Crystal; Space group; Functional; Remark; Result
A15 Nb₃Sn; Pm3̄n; GGA-PBE; -; "unit-cell volume (Z = 2) 150.3 Å³; volume per atom 18.79 Å³"
cubic TaB₁₂; Fm3̄m; DFT-LDA; -; "unit-cell volume 382.4 Å³; number of formula units Z 4; volume per atom 7.354 Å³"
orthorhombic SrNi₂C₂; Cmmm; r2SCAN meta-GGA; -; unit-cell volume (Z = 2) 156.2 Å³
tetragonal TiVB₂; P4/mmm; MACE-MPA-0 (machine-learned potential); -; unit-cell volume (Z = 1) 42.63 Å³
orthorhombic GeSe₂; Fdd2; r2SCAN meta-GGA; -; "unit-cell volume 676.9 Å³; number of formula units Z 8; volume per atom 28.20 Å³"
monoclinic C₁₄H₁₀BrN₃; Cc; r2SCAN+rVV10; -; "unit-cell volume 1202 Å³; number of formula units Z 4"
Bi-I; -; optB86b-vdW; -; unit-cell volume (hexagonal axes, 6 atoms) 212.2 Å³
hexagonal PrAgSn; P6₃mc; r2SCAN meta-GGA; -; "unit-cell volume (6 atoms) 155.0 Å³; volume per atom 25.84 Å³"
monoclinic La₂NSeF; C2/m; r2SCAN+SOC; -; "unit-cell volume 442.3 Å³; number of formula units Z 4"
orthorhombic CdSr₂RhO₅; Immm; MACE-MPA-0 (machine-learned potential); -; unit-cell volume (Z = 2) 266.6 Å³
orthorhombic RuOCl₂; Immm; HSE06+D3; -; unit-cell volume (8 atoms) 144.3 Å³
tetragonal ThAu₂Al₂; P4/nmm; r2SCAN meta-GGA; -; unit-cell volume (Z = 2) 201.2 Å³
tetragonal SnCuO₂; P4mm; DFT-LDA; doubtful: it relaxed to a cell whose proportions differ from the given one's by over 8%; "unit-cell volume 54.25 Å³; number of formula units Z 1"
monoclinic CuHg₂GaTe₂S₂; C2; GGA-PBEsol; -; unit-cell volume (Z = 2) 411.1 Å³
tetragonal perovskite BaTiO₃; -; RPBE; -; "unit-cell volume (Z = 1) 69.80 Å³; volume per atom 13.96 Å³"
LuMn6Ge6; P6/mmm; r2SCAN meta-GGA; -; "unit-cell volume 187.1 Å³; number of atoms in the cell 13"